Calculated properties

crystal & space group & functional & result \\
\hline
intermetallic Cd$_{11}$In & Amm2 & r2SCAN & unit cell volume 538.3 Å³; number of formula units Z 2 \\
intermetallic IrBe$_2$Al & F$\bar{4}$3m & r2SCAN & unit cell volume (16 atoms) 183.7 Å³ \\
GeSi$_4$C & P3m1 & optB88-vdW & unit cell volume 106.1 Å³; number of atoms in the cell 6; volume per atom 17.69 Å³ \\
yttrium aluminum nitride YAl$_2$N$_3$ & P2$_1$/m & SevenNet-l3i5+D3(BJ) (machine-learned potential) & unit cell volume (12 atoms) 126.8 Å³ \\